Sn2Ga3NiLa3 [P-62m]
functional: r2SCAN meta-GGA
energy above hull: 121 meV/atom
cohesive energy: 4.16 eV/atom
states at Fermi level: 0.59 per eV per atom
unenhanced Sommerfeld coefficient: 12.51 mJ/(mol K²)
density: 6.92 g/cm³
formation energy with spin-orbit coupling: -0.667 eV/atom

Ir2RuNi [Pmmm]
functional: r2SCAN meta-GGA
energy above hull: 33 meV/atom
cohesive energy: 6.30 eV/atom
states at Fermi level: 0.99 per eV per atom
unenhanced Sommerfeld coefficient: 9.32 mJ/(mol K²)
density: 17.14 g/cm³
formation energy with spin-orbit coupling: -0.014 eV/atom

NiCoZr2 [Amm2]
functional: r2SCAN meta-GGA
energy above hull: 47 meV/atom
cohesive energy: 5.53 eV/atom
states at Fermi level: 0.80 per eV per atom
unenhanced Sommerfeld coefficient: 7.52 mJ/(mol K²)
density: 7.60 g/cm³

Sn5Au6Pr3 [Pmmn]
functional: r2SCAN meta-GGA
remark: 4f levels left out
energy above hull: 0.0 meV/atom
states at Fermi level: 0.35 per eV per atom
unenhanced Sommerfeld coefficient: 11.6 mJ/(mol K²)
density: 11.19 g/cm³
formation energy with spin-orbit coupling: -0.657 eV/atom

Pt3Rh3Zr2 [Pmmm]
functional: r2SCAN meta-GGA
energy above hull: 0.0 meV/atom
cohesive energy: 6.57 eV/atom
states at Fermi level: 0.73 per eV per atom
unenhanced Sommerfeld coefficient: 13.76 mJ/(mol K²)
density: 14.28 g/cm³
formation energy with spin-orbit coupling: -0.963 eV/atom

Pd4La2Ca3 [P2_1/c]
functional: r2SCAN meta-GGA
energy above hull: 9 meV/atom
cohesive energy: 4.10 eV/atom
states at Fermi level: 0.44 per eV per atom
unenhanced Sommerfeld coefficient: 9.36 mJ/(mol K²)
density: 6.03 g/cm³

RuNbSi [Ima2]
functional: r2SCAN meta-GGA
energy above hull: 20 meV/atom
cohesive energy: 6.51 eV/atom
states at Fermi level: 0.63 per eV per atom
unenhanced Sommerfeld coefficient: 4.47 mJ/(mol K²)
density: 8.40 g/cm³

V3FeS6 [P6_322]
functional: r2SCAN meta-GGA
energy above hull: 59 meV/atom
cohesive energy: 4.65 eV/atom
states at Fermi level: 0.41 per eV per atom
unenhanced Sommerfeld coefficient: 9.8 mJ/(mol K²)
density: 4.10 g/cm³

Cu2BiS3 [Fdd2]
functional: r2SCAN meta-GGA
energy above hull: 62 meV/atom
cohesive energy: 3.43 eV/atom
states at Fermi level: 0.66 per eV per atom
unenhanced Sommerfeld coefficient: 9.30 mJ/(mol K²)
density: 5.74 g/cm³
formation energy with spin-orbit coupling: -0.235 eV/atom

Ag3Zn4In [Pmma]
functional: r2SCAN meta-GGA
energy above hull: 67 meV/atom
cohesive energy: 2.10 eV/atom
states at Fermi level: 0.25 per eV per atom
unenhanced Sommerfeld coefficient: 4.72 mJ/(mol K²)
density: 8.84 g/cm³

Ag10YCa [Pmmm]
functional: r2SCAN meta-GGA
energy above hull: 51 meV/atom
cohesive energy: 3.03 eV/atom
states at Fermi level: 0.49 per eV per atom
unenhanced Sommerfeld coefficient: 13.8 mJ/(mol K²)
density: 8.15 g/cm³

Al3ScYSi2 [Cm]
functional: r2SCAN meta-GGA
energy above hull: 17 meV/atom
cohesive energy: 4.58 eV/atom
states at Fermi level: 0.29 per eV per atom
unenhanced Sommerfeld coefficient: 4.69 mJ/(mol K²)
density: 3.57 g/cm³

Ga3Sr3Si [C2/m]
functional: r2SCAN meta-GGA
energy above hull: 104 meV/atom
cohesive energy: 3.12 eV/atom
states at Fermi level: 0.44 per eV per atom
unenhanced Sommerfeld coefficient: 7.28 mJ/(mol K²)
density: 4.36 g/cm³

V3CaSb4 [Fmmm]
functional: r2SCAN meta-GGA
energy above hull: 56 meV/atom
cohesive energy: 3.71 eV/atom
states at Fermi level: 0.44 per eV per atom
unenhanced Sommerfeld coefficient: 8.24 mJ/(mol K²)
density: 6.55 g/cm³
formation energy with spin-orbit coupling: -0.423 eV/atom

Ni9TiHf2 [P4/mmm]
functional: r2SCAN meta-GGA
energy above hull: 33 meV/atom
cohesive energy: 5.40 eV/atom
states at Fermi level: 0.16 per eV per atom
unenhanced Sommerfeld coefficient: 4.6 mJ/(mol K²)
density: 10.58 g/cm³
formation energy with spin-orbit coupling: -0.462 eV/atom

Sn2Al4Ac3 [C2/m]
functional: r2SCAN meta-GGA
energy above hull: 0.0 meV/atom
cohesive energy: 4.10 eV/atom
states at Fermi level: 0.32 per eV per atom
unenhanced Sommerfeld coefficient: 6.84 mJ/(mol K²)
density: 6.59 g/cm³
formation energy with spin-orbit coupling: -0.606 eV/atom

Ru2DyGe2 [I4/mmm]
functional: r2SCAN meta-GGA
energy above hull: 0.0 meV/atom
states at Fermi level: 0.43 per eV per atom
unenhanced Sommerfeld coefficient: 5.10 mJ/(mol K²)
density: 9.65 g/cm³

Ga3Co2Zr3 [Cmcm]
functional: r2SCAN meta-GGA
energy above hull: 72 meV/atom
cohesive energy: 4.89 eV/atom
states at Fermi level: 0.57 per eV per atom
unenhanced Sommerfeld coefficient: 10.80 mJ/(mol K²)
density: 7.46 g/cm³

BaSrAu2 [P4/mmm]
functional: r2SCAN meta-GGA
energy above hull: 44 meV/atom
cohesive energy: 3.43 eV/atom
states at Fermi level: 0.67 per eV per atom
unenhanced Sommerfeld coefficient: 6.28 mJ/(mol K²)
density: 8.68 g/cm³
formation energy with spin-orbit coupling: -0.750 eV/atom

Ba2BiIrO6 [Fm-3m]
functional: r2SCAN meta-GGA
energy above hull: 26 meV/atom
cohesive energy: 4.95 eV/atom
states at Fermi level: 0.41 per eV per atom
unenhanced Sommerfeld coefficient: 9.8 mJ/(mol K²)
density: 8.35 g/cm³
formation energy with spin-orbit coupling: -1.868 eV/atom

La6In5Bi [Immm]
functional: r2SCAN meta-GGA
energy above hull: 81 meV/atom
cohesive energy: 3.84 eV/atom
states at Fermi level: 0.71 per eV per atom
unenhanced Sommerfeld coefficient: 20.2 mJ/(mol K²)
density: 7.22 g/cm³
formation energy with spin-orbit coupling: -0.688 eV/atom

WTl4F6 [P4/mnc]
functional: r²SCAN+U
energy above hull: 170 meV/atom
states at Fermi level: 0.23 per eV per atom
unenhanced Sommerfeld coefficient: 6.1 mJ/(mol K²)
density: 7.50 g/cm³
states at Fermi level with spin-orbit coupling: 0.25 per eV per atom

Ag2NaBr4 [Imma]
functional: r²SCAN+rVV10
energy above hull: 27 meV/atom
cohesive energy: 2.67 eV/atom
states at Fermi level: 0.58 per eV per atom
unenhanced Sommerfeld coefficient: 9.59 mJ/(mol K²)
density: 5.25 g/cm³

Ca5Sr4Ba4 [I4/m]
functional: r2SCAN meta-GGA
energy above hull: 17 meV/atom
cohesive energy: 1.98 eV/atom
states at Fermi level: 0.71 per eV per atom
unenhanced Sommerfeld coefficient: 21.7 mJ/(mol K²)
density: 2.59 g/cm³

Rh6TiHf [P4/mmm]
functional: r2SCAN meta-GGA
energy above hull: 7 meV/atom
cohesive energy: 6.18 eV/atom
states at Fermi level: 0.85 per eV per atom
unenhanced Sommerfeld coefficient: 15.92 mJ/(mol K²)
density: 12.09 g/cm³
formation energy with spin-orbit coupling: -0.717 eV/atom

In2PdCe [Cmcm]
functional: r2SCAN meta-GGA
energy above hull: 0.0 meV/atom
cohesive energy: 3.94 eV/atom
states at Fermi level: 0.68 per eV per atom
unenhanced Sommerfeld coefficient: 6.44 mJ/(mol K²)
density: 8.48 g/cm³

Ag2Cu2F7 [C2/m]
functional: r2SCAN meta-GGA
energy above hull: 124 meV/atom
cohesive energy: 3.26 eV/atom
states at Fermi level: 0.26 per eV per atom
unenhanced Sommerfeld coefficient: 6.8 mJ/(mol K²)
density: 4.86 g/cm³

NbZr3Sb [C2/m]
functional: r2SCAN meta-GGA
energy above hull: 111 meV/atom
cohesive energy: 5.56 eV/atom
states at Fermi level: 0.97 per eV per atom
unenhanced Sommerfeld coefficient: 11.45 mJ/(mol K²)
density: 7.49 g/cm³
formation energy with spin-orbit coupling: -0.350 eV/atom

Ga16Co3 [Ccce]
functional: r2SCAN meta-GGA
energy above hull: 15 meV/atom
cohesive energy: 3.24 eV/atom
states at Fermi level: 0.21 per eV per atom
unenhanced Sommerfeld coefficient: 9.5 mJ/(mol K²)
density: 7.26 g/cm³

Nb5SnSe8 [C2/m]
functional: r2SCAN meta-GGA
energy above hull: 115 meV/atom
cohesive energy: 4.83 eV/atom
states at Fermi level: 0.37 per eV per atom
unenhanced Sommerfeld coefficient: 12.2 mJ/(mol K²)
density: 6.87 g/cm³
formation energy with spin-orbit coupling: -0.852 eV/atom

PdMn3S6 [R-3]
functional: r2SCAN meta-GGA
energy above hull: 57 meV/atom
cohesive energy: 3.88 eV/atom
states at Fermi level: 0.23 per eV per atom
unenhanced Sommerfeld coefficient: 5.4 mJ/(mol K²)
density: 4.28 g/cm³

Zn4Ba2GeSi3 [P-4m2]
functional: r2SCAN meta-GGA
energy above hull: 38 meV/atom
cohesive energy: 3.12 eV/atom
states at Fermi level: 0.26 per eV per atom
unenhanced Sommerfeld coefficient: 6.1 mJ/(mol K²)
density: 5.53 g/cm³